Calculated properties

## monoclinic Ru3Co4Ni in Pm, #6
SOGGA results
remark: another spin order may be lower
total spin moment: 4.12 μB per formula unit

## hexagonal Cu3PS4 in P63mc, #186
r²SCAN+rVV10 results
total magnetic moment per formula unit: 0.00 μB

## tetragonal MgPtNbO6 in P42nm, #102
r²SCAN results
magnetic moment: 1.00 μB per formula unit

## Heusler Ru2MnGa
optB88-vdW results
remark: in its own antiferromagnetic order
total spin moment per formula unit: 0.00 μB

## AlSn2PO6 in P-31c
r²SCAN results
net moment: 0.00 μB/formula unit

## tetragonal AlSbO4 in I41md, #109
r²SCAN+rVV10 results
net magnetisation per formula unit: 0.00 μ_B

## monoclinic Tl2HgBr8 in C2/m, #12
r²SCAN+rVV10 results
total spin moment per formula unit: 0.00 μB

## tetragonal Pd5Ni in P4/mmm, #123
HISS results
net moment: 3.25 μB/formula unit